First-principles data

[r²SCAN] Li₄Cd₂Sn (space group R3̄m, #166), 119Sn Mössbauer spectrum: Sn isomer shift relative to CaSnO₃ or SnO₂ = 1.84 mm/s, Mössbauer quadrupole splitting of tin = -0.37 mm/s, principal component of the electric field gradient at the tin site = 4.46 ×10²¹ V/m², quadrupole asymmetry parameter for tin = 0.00
[r²SCAN shifted to the HSE06 gap] Ca₁₁Si₄O₁₈S (space group I4/mmm, #139): long-wavelength limit of the optical refractive index n_∞ = 1.75, electronic contribution to the dielectric constant = 3.05, 589 nm refractive index = 1.77, long-wavelength birefringence = 0.015, optical birefringence at 589 nm = 0.015, Abbe number (ν_d) = 43 [experiment: Ca11Si4O18S (jasmundite, I-4m2): refractive index 1.75 (at 589 nm)]
[r²SCAN+rVV10] melt-quenched amorphous Al₂O₃–MgO–B₂O₃–SiO₂ (57.4 mol% Al₂O₃, 23 mol% MgO, 6.6 mol% B₂O₃, 13.1 mol% SiO₂) (remark: a learned potential made the glass): volumetric mass density = 2.965 g/cm³, modulus of elasticity = 121 GPa, cation coordination number (mean) = 4.40, average bond length d_avg = 1.802 Å, formation energy = -3.10 eV per atom
[HSE] LuAgO₂ (space group P6₃/mmc, #194): calculated min. direct gap = 3.98 eV, calculated band gap with SOC = 3.48 eV